Simulation summary

## Mg3WN3 (Cmcm)
HSE06 results
computed energy gap: 0.0 eV

## CsTiSeS2 (P-1), (110) facet, film thickness 3.4 Å
r2SCAN results
remark: doubtful: the gap is so narrow that the bands may be crossed or inverted
computed energy gap: 0.1 eV